DFT results

Formula  Space group  Theory  Remark  Result
β-HgS  No. 216  PBEsol  doubtful  conventional cell volume 204.2 Å³; number of formula units Z 4
B2 TmMg  -  r2SCAN  -  conventional cell volume (Z = 1) 52.54 Å³; volume per atom 26.27 Å³